Crystal	Space group	System	Functional	Remark	Result
PdBi phase	-	-	r2SCAN meta-GGA	-	relative volume of formation -12.6 %; enthalpy of formation from the elements -59.0 kJ/mol; energy relative to competing phases -14.8 kJ/mol; Young's modulus (Y) 72.0 GPa; B 99 GPa; shear modulus (μ) 26 GPa
TiCo₃	No. 166	-	r2SCAN meta-GGA	-	energy above the hull (EAH) 66 meV/atom; cohesive energy Ec 4.85 eV atom⁻¹; electronic DOS g(EF) 0.80 per eV per atom; band-structure Sommerfeld coefficient γ_band 7.52 mJ/(mol K²); calculated density 8.03 g/cc
Fr₂Hg₃Po₂	No. 12	-	r2SCAN+rVV10	-	energy above the hull (EAH) 46 meV/atom; electronic DOS g(EF) 0.005 per eV per atom; band-structure Sommerfeld coefficient γ_band 0.077 mJ/(mol K²); calculated density 8.38 g/cc; formation energy with SOC -0.486 eV atom⁻¹
AgB₂S₄O₁₆	No. 2	-	r2SCAN meta-GGA	-	vibrational entropy at 50 K 46 J/(mol K); vibrational entropy at 100 K 115 J/(mol K); vibrational entropy at 200 K 248 J/(mol K); vibrational entropy at 298 K 363 J/(mol K); vibrational entropy at 600 K 649 J/(mol K); vibrational entropy at 1000 K 906 J/(mol K)
Rb₃CePa₂O₉	No. 164	-	r2SCAN meta-GGA	-	energy above the hull (EAH) 58 meV/atom; cohesive energy Ec 6.05 eV atom⁻¹; electronic DOS g(EF) 0.55 per eV per atom; band-structure Sommerfeld coefficient γ_band 19.4 mJ/(mol K²); calculated density 6.57 g/cc; formation energy with SOC -3.117 eV atom⁻¹
PbRu₂O₆(112̄0) surface	No. 162	10.5 Å film	PBEsol+DMFT	-	electronic heat capacity coefficient 15.561 mJ/(mol K²)
Zr₄NiSn	No. 97	on the lattice of Zr4NiGe	PBEsol+DMFT	-	electronic heat capacity coefficient 14.940 mJ/(mol K²)
CaZr₂Zn₃	No. 123	-	r2SCAN meta-GGA	-	energy above the hull (EAH) 36 meV/atom; cohesive energy Ec 3.24 eV atom⁻¹; electronic DOS g(EF) 0.34 per eV per atom; band-structure Sommerfeld coefficient γ_band 4.86 mJ/(mol K²); calculated density 5.80 g/cc
La₆Ge₂Bi	No. 71	-	r2SCAN meta-GGA	-	energy above the hull (EAH) 94 meV/atom; cohesive energy Ec 4.47 eV atom⁻¹; electronic DOS g(EF) 0.72 per eV per atom; band-structure Sommerfeld coefficient γ_band 15.21 mJ/(mol K²); calculated density 6.87 g/cc; formation energy with SOC -0.724 eV atom⁻¹
melt-quenched amorphous (Al$_{2}$O$_{3}$)$_{0.289}$(Ta$_{2}$O$_{5}$)$_{0.273}$(HfO$_{2}$)$_{0.438}$	-	-	r2SCAN+rVV10	a learned potential made the glass	lattice vibrational entropy at 300 K 2.18 k_B per atom; ZPVE 76.9 meV/atom
SmAuSn	No. 186	-	r2SCAN meta-GGA	-	vibrational entropy at 50 K 23.7 J/(mol K); vibrational entropy at 100 K 59.4 J/(mol K); vibrational entropy at 200 K 106.2 J/(mol K); vibrational entropy at 298 K 135.0 J/(mol K); vibrational entropy at 600 K 186.6 J/(mol K); vibrational entropy at 1000 K 224.7 J/(mol K)
Ba2Sr3In6	P-6m2	-	r2SCAN meta-GGA	-	energy above the hull (EAH) 65 meV/atom; cohesive energy Ec 2.69 eV atom⁻¹; electronic DOS g(EF) 0.52 per eV per atom; band-structure Sommerfeld coefficient γ_band 13.4 mJ/(mol K²); calculated density 5.34 g/cc
BaErCuSe3	Cmcm	-	r2SCAN+rVV10	-	vibrational entropy at 50 K 35.4 J/(mol K); vibrational entropy at 100 K 97.8 J/(mol K); vibrational entropy at 200 K 187.2 J/(mol K); vibrational entropy at 298 K 244.2 J/(mol K); vibrational entropy at 600 K 346.8 J/(mol K); vibrational entropy at 1000 K 423.0 J/(mol K)
YPt4GaAl2	R-3m	-	r2SCAN meta-GGA	-	energy above the hull (EAH) 86 meV/atom; cohesive energy Ec 5.66 eV atom⁻¹; electronic DOS g(EF) 0.20 per eV per atom; band-structure Sommerfeld coefficient γ_band 3.84 mJ/(mol K²); calculated density 12.19 g/cc; formation energy with SOC -1.018 eV atom⁻¹
ordered Hf₀.₇₅Zr₀.₂₅Zn₂	No. 156	-	r2SCAN meta-GGA	-	energy above the hull (EAH) 7 meV/atom; cohesive energy Ec 3.35 eV atom⁻¹; electronic DOS g(EF) 0.41 per eV per atom; band-structure Sommerfeld coefficient γ_band 2.88 mJ/(mol K²); calculated density 9.80 g/cc; formation energy with SOC -0.302 eV atom⁻¹
Zn3SnO5	Pmn21	-	PET-MAD, harmonic, on a structure that the potential relaxed and DFT didn't	-	ω_upper/ω_lower of the lowest phonon gap (MLIP, 1 if none) 1.07; EZP (ML potential) 62.8 meV/atom; MLIP vibrational entropy S_vib at 298 K 185.4 J/(mol K)
RuFeP₂	No. 11	-	PBEsol+DMFT	-	electronic heat capacity coefficient 8.412 mJ/(mol K²)
BaSrPdAg	Amm2	-	r2SCAN meta-GGA	-	energy above the hull (EAH) 16 meV/atom; cohesive energy Ec 3.13 eV atom⁻¹; electronic DOS g(EF) 0.46 per eV per atom; band-structure Sommerfeld coefficient γ_band 4.36 mJ/(mol K²); calculated density 5.83 g/cc
La₄PdZn	No. 216	-	r2SCAN meta-GGA	-	energy above the hull (EAH) 48 meV/atom; cohesive energy Ec 3.92 eV atom⁻¹; electronic DOS g(EF) 0.93 per eV per atom; band-structure Sommerfeld coefficient γ_band 13.14 mJ/(mol K²); calculated density 6.75 g/cc
Y₂PtIn₈	No. 123	-	r2SCAN meta-GGA	-	energy above the hull (EAH) 11 meV/atom; cohesive energy Ec 3.55 eV atom⁻¹; electronic DOS g(EF) 0.37 per eV per atom; band-structure Sommerfeld coefficient γ_band 9.5 mJ/(mol K²); calculated density 8.19 g/cc; formation energy with SOC -0.543 eV atom⁻¹
Fe4RhAl5	Pmmm	-	r2SCAN meta-GGA	-	energy above the hull (EAH) 46 meV/atom; cohesive energy Ec 4.59 eV atom⁻¹; electronic DOS g(EF) 0.30 per eV per atom; band-structure Sommerfeld coefficient γ_band 7.0 mJ/(mol K²); calculated density 6.06 g/cc
non-crystalline GeSbTeSe (atomic ratio Ge:Sb:Te:Se = 30:8:27:35)	-	-	r2SCAN+rVV10	a learned potential made the glass	lattice vibrational entropy at 300 K 5.27 k_B per atom; ZPVE 23.8 meV/atom
TiAl₅	No. 12	-	PBEsol+DMFT	-	electronic heat capacity coefficient 11.922 mJ/(mol K²)
Co2Sb2TeS	P21	-	PBEsol+DMFT	-	electronic heat capacity coefficient 3.828 mJ/(mol K²)
AgInSbSe₄	No. 74	-	r2SCAN+rVV10	-	vibrational entropy at 50 K 55.3 J/(mol K); vibrational entropy at 100 K 131.6 J/(mol K); vibrational entropy at 200 K 235.9 J/(mol K); vibrational entropy at 298 K 302.4 J/(mol K); vibrational entropy at 600 K 422.8 J/(mol K); vibrational entropy at 1000 K 511.0 J/(mol K)
LiBeN	No. 14	-	r2SCAN meta-GGA	-	vibrational entropy at 50 K 0.3 J/(mol K); vibrational entropy at 100 K 3.0 J/(mol K); vibrational entropy at 200 K 15.3 J/(mol K); vibrational entropy at 298 K 29.7 J/(mol K); vibrational entropy at 600 K 68.4 J/(mol K); vibrational entropy at 1000 K 102.9 J/(mol K)
SrMgRh₂Ga₂	No. 164	-	r2SCAN meta-GGA	-	energy above the hull (EAH) 1 meV/atom; cohesive energy Ec 4.01 eV atom⁻¹; electronic DOS g(EF) 0.35 per eV per atom; band-structure Sommerfeld coefficient γ_band 4.98 mJ/(mol K²); calculated density 6.43 g/cc
ordered W₁.₅Mo₀.₅CSi	No. 156	-	PBEsol+DMFT	-	electronic heat capacity coefficient 5.372 mJ/(mol K²)
SrCaAuN	No. 63	-	r2SCAN meta-GGA	-	energy above the hull (EAH) 0.0 meV/atom; cohesive energy Ec 3.89 eV atom⁻¹; electronic DOS g(EF) 0.09 per eV per atom; band-structure Sommerfeld coefficient γ_band 0.84 mJ/(mol K²); calculated density 6.49 g/cc; formation energy with SOC -0.855 eV atom⁻¹
La₂In₃Sn₃	No. 47	-	r2SCAN meta-GGA	-	energy above the hull (EAH) 0.0 meV/atom; cohesive energy Ec 3.70 eV atom⁻¹; electronic DOS g(EF) 0.49 per eV per atom; band-structure Sommerfeld coefficient γ_band 9.36 mJ/(mol K²); calculated density 7.42 g/cc; formation energy with SOC -0.601 eV atom⁻¹
CaPO₃F·2H₂O	No. 2	-	r2SCAN+rVV10	-	Cv(50 K) 29 J/(mol K); Cv(100 K) 74 J/(mol K); Cv(200 K) 133 J/(mol K); Cv(298 K) 170 J/(mol K); Cv(600 K) 226 J/(mol K); Cv(1000 K) 253 J/(mol K)
Pt4AuZn	P4/mmm	-	r2SCAN meta-GGA	-	energy above the hull (EAH) 65 meV/atom; cohesive energy Ec 4.79 eV atom⁻¹; electronic DOS g(EF) 0.62 per eV per atom; band-structure Sommerfeld coefficient γ_band 8.70 mJ/(mol K²); calculated density 18.91 g/cc; formation energy with SOC -0.184 eV atom⁻¹